Simulation summary

Formula  Space group  Case  Functional  Result
La2BC2  I4/mmm  -  DFT-r2SCAN  permittivity at 633 nm (ε1) 1.7; permittivity at 633 nm (ε2) 3.9
Ta3CrGa2C2  P3m1  -  DFT-r2SCAN  sizes of spin moments (with spin-orbit coupling, Cr) 2.04 μB
LuYSbTe  No. 12  -  optB88-vdW  density of states within about 0.4 eV of the Fermi level 0.421 states/eV per atom
TlNi2S3  R-3m  -  DFT-r2SCAN  electron mass (in the ab plane) 0.40 m_e; electron mass (along c) 0.98 m_e
Zr3TaRu4  Pmmm  -  DFT-r2SCAN  formation energy -0.62 eV/atom
Cu6LaSr2  No. 191  -  DFT-r2SCAN  unscreened plasma energy of free electrons 4.40 eV; least unscreened plasma energy over polarisations 3.84 eV; lowest plasmon 7.35 eV; plasmonic quality −ε1/ε2 at 633 nm 0.68; sunlight absorbed by an opaque piece 38 %; daylight through a 10 nm film 38 %
NbCo4NTe4  No. 87  -  DFT-r2SCAN  shear modulus 30 GPa; Young's modulus 78 GPa
Mg4Ag4Ga3  C2/m  -  DFT-r2SCAN  nearest neighbours (Ag–Ga) 2.62 Å; nearest neighbours (Mg–Ag) 2.76 Å
NdNaS2  No. 166  P-on-S substitution (P_{S})  the study of a defect (r2SCAN+rVV10, against HSE06's band edges, with one trapped carrier's self-interaction removed)  defect's formation energy in mid-gap, under the growth that favours it 1.35 eV
rutile SnO2  P42/mnm  +3.6% uniaxial strain along [001]  PET-OMAD-S (machine-learned potential)  energy relative to the unstrained cell 13.21 meV/atom; uniaxial stress, positive in tension 9.541 GPa
InPt2Sc  No. 63  -  DFT-r2SCAN  unscreened plasma energy of free electrons 4.92 eV; least unscreened plasma energy over polarisations 4.08 eV; lowest plasmon 11.73 eV; plasmonic quality −ε1/ε2 at 633 nm 0.44; sunlight absorbed by an opaque piece 38 %; daylight through a 10 nm film 36 %
Bi2P2Te4IBr3  No. 8  -  HSE06+D3(BJ)  calculated band gap 0.85 eV